Simulation summary

At the DFT-r2SCAN level, AcHO (space group F-43m) shows a net magnetic moment of 0.00 μB per formula unit.

According to GAM, MgVH6 (space group R-3m) (remark: another spin order may be lower) has a net magnetic moment of 1.46 μB per formula unit.

At the optB88-vdW level, CoRh2 (space group Fm-3m) (remark: another spin order may be lower) shows a net magnetic moment of 2.92 μB per formula unit.

According to DFT-r2SCAN, Mn2FePt4Ni4 (space group Immm) (remark: another spin order may be lower) has a net magnetic moment of 15.15 μB per formula unit.

At the DFT-r2SCAN level, Sc2ZrC2 (space group R-3m) shows a net magnetic moment of 0.00 μB per formula unit.

At the DFT-r2SCAN level, Tm4NiTl (space group F-43m) (remark: 4f moments left out) shows a net magnetic moment of 0.00 μB per formula unit.

At the DFT-PBEsol level, Co2RuPdCu3 (space group Fmm2) (remark: another spin order may be lower) shows a net magnetic moment of 2.35 μB per formula unit.

According to DFT-r2SCAN, Sc6FeSb2 (space group P-62m) has a net magnetic moment of 0.77 μB per formula unit.